Computed values

r²SCAN run on orthorhombic Ba4ZnO [Cmcm, No. 63] finished: unit cell volume = 1083 Å³, number of atoms in the cell = 24
r²SCAN+rVV10 run on Sr2NiO3 [Immm] finished: unit cell volume (Z = 2) = 167.3 Å³
r²SCAN run on hexagonal BaBe3O4 [P-62c, No. 190] finished: unit cell volume (Z = 2) = 172.6 Å³
r²SCAN run on hexagonal LuAlCO [P63mc, No. 186] finished: unit cell volume (Z = 2) = 101.6 Å³, volume per atom = 12.70 Å³